Compound	Symmetry	Theory	Harmonic heat capacity at 298 K by a learned potential [J/(mol K)]
La<sub>2</sub>Ca<sub>2</sub>O<sub>5</sub>	P-3	PET-MAD, harmonic, at constant volume, on a structure that the potential relaxed and DFT didn't	192.6
Zr<sub>2</sub>CuN<sub>3</sub>	R-3m	PET-MAD, harmonic, at constant volume, on a structure that the potential relaxed and DFT didn't	114.6